Calculated properties

[DFT-r2SCAN] Sc₄S₃ (Cmmm): vibrational entropy (50 K) = 9.8 J/(mol K), vibrational entropy (100 K) = 44.8 J/(mol K), vibrational entropy (200 K) = 121.1 J/(mol K), vibrational entropy (298 K) = 179.2 J/(mol K), vibrational entropy (600 K) = 294.0 J/(mol K), vibrational entropy (1000 K) = 381.5 J/(mol K)
[DFT-r2SCAN] Ca2NbN3 (Cmc21): vibrational entropy (50 K) = 6.0 J/(mol K), vibrational entropy (100 K) = 25.2 J/(mol K), vibrational entropy (200 K) = 72.6 J/(mol K), vibrational entropy (298 K) = 113.4 J/(mol K), vibrational entropy (600 K) = 203.4 J/(mol K), vibrational entropy (1000 K) = 276.0 J/(mol K)
[DFT-r2SCAN] hexagonal lithium cadmium borate (LiCdBO3): vibrational entropy (50 K) = 9.0 J/(mol K), vibrational entropy (100 K) = 28.2 J/(mol K), vibrational entropy (200 K) = 69.0 J/(mol K), vibrational entropy (298 K) = 104.4 J/(mol K), vibrational entropy (600 K) = 185.4 J/(mol K), vibrational entropy (1000 K) = 255.0 J/(mol K)
[DFT-r2SCAN] SrCa₃S₄ (Cmmm): vibrational entropy (50 K) = 13.6 J/(mol K), vibrational entropy (100 K) = 64.8 J/(mol K), vibrational entropy (200 K) = 164.8 J/(mol K), vibrational entropy (298 K) = 236.0 J/(mol K), vibrational entropy (600 K) = 370.4 J/(mol K), vibrational entropy (1000 K) = 471.2 J/(mol K)
[r2SCAN+U] KMnPO₃F₃ (P2₁/c): vibrational entropy (50 K) = 16.2 J/(mol K), vibrational entropy (100 K) = 55.8 J/(mol K), vibrational entropy (200 K) = 132.3 J/(mol K), vibrational entropy (298 K) = 192.6 J/(mol K), vibrational entropy (600 K) = 323.1 J/(mol K), vibrational entropy (1000 K) = 430.2 J/(mol K)
[DFT-r2SCAN] YSGG garnet (Y3Sc2Ga3O12): vibrational entropy (50 K) = 16 J/(mol K), vibrational entropy (100 K) = 76 J/(mol K), vibrational entropy (200 K) = 228 J/(mol K), vibrational entropy (298 K) = 364 J/(mol K), vibrational entropy (600 K) = 664 J/(mol K), vibrational entropy (1000 K) = 906 J/(mol K)
[DFT-r2SCAN] gamma-eucryptite (LiAlSiO4) (Pc): vibrational entropy (50 K) = 3.5 J/(mol K), vibrational entropy (100 K) = 17.5 J/(mol K), vibrational entropy (200 K) = 56.7 J/(mol K), vibrational entropy (298 K) = 94.5 J/(mol K), vibrational entropy (600 K) = 186.9 J/(mol K), vibrational entropy (1000 K) = 268.1 J/(mol K) [expt.: LiAlSiO4 (eucryptite): standard entropy 103.8 J/(mol K) (298.15 K)]
[r2SCAN+U+rVV10] CoMn5O12 (C2/m): vibrational entropy (50 K) = 11 J/(mol K), vibrational entropy (100 K) = 40 J/(mol K), vibrational entropy (200 K) = 133 J/(mol K), vibrational entropy (298 K) = 236 J/(mol K), vibrational entropy (600 K) = 490 J/(mol K), vibrational entropy (1000 K) = 704 J/(mol K)
[DFT-r2SCAN] Ga3VO7 (R3m): vibrational entropy (50 K) = 14 J/(mol K), vibrational entropy (100 K) = 52 J/(mol K), vibrational entropy (200 K) = 135 J/(mol K), vibrational entropy (298 K) = 207 J/(mol K), vibrational entropy (600 K) = 366 J/(mol K), vibrational entropy (1000 K) = 497 J/(mol K)
[DFT-r2SCAN] Mn4GeSe8 (F-43m): vibrational entropy (50 K) = 66 J/(mol K), vibrational entropy (100 K) = 188 J/(mol K), vibrational entropy (200 K) = 372 J/(mol K), vibrational entropy (298 K) = 493 J/(mol K), vibrational entropy (600 K) = 714 J/(mol K), vibrational entropy (1000 K) = 879 J/(mol K)
[DFT-r2SCAN] Ag₂MgSiS₄ (I4̄2m): vibrational entropy (50 K) = 45.6 J/(mol K), vibrational entropy (100 K) = 100.0 J/(mol K), vibrational entropy (200 K) = 190.4 J/(mol K), vibrational entropy (298 K) = 256.8 J/(mol K), vibrational entropy (600 K) = 387.2 J/(mol K), vibrational entropy (1000 K) = 487.2 J/(mol K)
[DFT-r2SCAN] Ba₂AlH₇ (C2/c): vibrational entropy (50 K) = 20 J/(mol K), vibrational entropy (100 K) = 52 J/(mol K), vibrational entropy (200 K) = 101 J/(mol K), vibrational entropy (298 K) = 141 J/(mol K), vibrational entropy (600 K) = 249 J/(mol K), vibrational entropy (1000 K) = 355 J/(mol K)
[r2SCAN+rVV10] AgVP2Se6 (P1): vibrational entropy (50 K) = 57 J/(mol K), vibrational entropy (100 K) = 141 J/(mol K), vibrational entropy (200 K) = 268 J/(mol K), vibrational entropy (298 K) = 355 J/(mol K), vibrational entropy (600 K) = 521 J/(mol K), vibrational entropy (1000 K) = 647 J/(mol K)
[DFT-r2SCAN] Mg5In2 (Ibam): vibrational entropy (50 K) = 30.8 J/(mol K), vibrational entropy (100 K) = 91.7 J/(mol K), vibrational entropy (200 K) = 188.3 J/(mol K), vibrational entropy (298 K) = 252.7 J/(mol K), vibrational entropy (600 K) = 371.7 J/(mol K), vibrational entropy (1000 K) = 459.9 J/(mol K)
[r2SCAN+U] GaCrO₃ (C2/c): vibrational entropy (50 K) = 2.5 J/(mol K), vibrational entropy (100 K) = 14.0 J/(mol K), vibrational entropy (200 K) = 46.0 J/(mol K), vibrational entropy (298 K) = 77.0 J/(mol K), vibrational entropy (600 K) = 149.0 J/(mol K), vibrational entropy (1000 K) = 209.0 J/(mol K)
[r2SCAN+rVV10] V₄SiTe₄ (Pbam): vibrational entropy (50 K) = 33.3 J/(mol K), vibrational entropy (100 K) = 98.1 J/(mol K), vibrational entropy (200 K) = 207.0 J/(mol K), vibrational entropy (298 K) = 284.4 J/(mol K), vibrational entropy (600 K) = 432.9 J/(mol K), vibrational entropy (1000 K) = 546.3 J/(mol K)
[DFT-r2SCAN] BaEu₂ZnO₅ (Pnma): vibrational entropy (50 K) = 21.6 J/(mol K), vibrational entropy (100 K) = 72.0 J/(mol K), vibrational entropy (200 K) = 166.5 J/(mol K), vibrational entropy (298 K) = 239.4 J/(mol K), vibrational entropy (600 K) = 384.3 J/(mol K), vibrational entropy (1000 K) = 495.9 J/(mol K)
[DFT-r2SCAN] Zr₃N₄ (zirconium(IV) nitride) (Fd3̄m): vibrational entropy (50 K) = 7.0 J/(mol K), vibrational entropy (100 K) = 29.4 J/(mol K), vibrational entropy (200 K) = 82.6 J/(mol K), vibrational entropy (298 K) = 130.9 J/(mol K), vibrational entropy (600 K) = 235.2 J/(mol K), vibrational entropy (1000 K) = 320.6 J/(mol K)
[r2SCAN+rVV10] InSiS3 (C2/m): vibrational entropy (50 K) = 18.0 J/(mol K), vibrational entropy (100 K) = 47.0 J/(mol K), vibrational entropy (200 K) = 100.5 J/(mol K), vibrational entropy (298 K) = 141.0 J/(mol K), vibrational entropy (600 K) = 221.5 J/(mol K), vibrational entropy (1000 K) = 283.5 J/(mol K)
[r2SCAN+rVV10] MgIn₂Te₄ (magnesium indium telluride) (R3̄m): vibrational entropy (50 K) = 63.7 J/(mol K), vibrational entropy (100 K) = 140.7 J/(mol K), vibrational entropy (200 K) = 245.0 J/(mol K), vibrational entropy (298 K) = 311.5 J/(mol K), vibrational entropy (600 K) = 431.2 J/(mol K), vibrational entropy (1000 K) = 520.1 J/(mol K)
[DFT-r2SCAN] Na6CdO4 (P42/nmc): vibrational entropy (50 K) = 16 J/(mol K), vibrational entropy (100 K) = 68 J/(mol K), vibrational entropy (200 K) = 184 J/(mol K), vibrational entropy (298 K) = 274 J/(mol K), vibrational entropy (600 K) = 453 J/(mol K), vibrational entropy (1000 K) = 590 J/(mol K)
[DFT-r2SCAN] Sr3GaRhO6 (R-3c): vibrational entropy (50 K) = 14 J/(mol K), vibrational entropy (100 K) = 64 J/(mol K), vibrational entropy (200 K) = 166 J/(mol K), vibrational entropy (298 K) = 249 J/(mol K), vibrational entropy (600 K) = 420 J/(mol K), vibrational entropy (1000 K) = 557 J/(mol K)
[DFT-r2SCAN] Ca₅ZnO₆ (C2/m): vibrational entropy (50 K) = 17 J/(mol K), vibrational entropy (100 K) = 62 J/(mol K), vibrational entropy (200 K) = 174 J/(mol K), vibrational entropy (298 K) = 266 J/(mol K), vibrational entropy (600 K) = 457 J/(mol K), vibrational entropy (1000 K) = 605 J/(mol K)
[r2SCAN+rVV10] CHKN₂ (potassium hydrogen cyanamide) (P2₁2₁2₁): vibrational entropy (50 K) = 12.5 J/(mol K), vibrational entropy (100 K) = 37.5 J/(mol K), vibrational entropy (200 K) = 77.5 J/(mol K), vibrational entropy (298 K) = 106.0 J/(mol K), vibrational entropy (600 K) = 167.0 J/(mol K), vibrational entropy (1000 K) = 219.5 J/(mol K)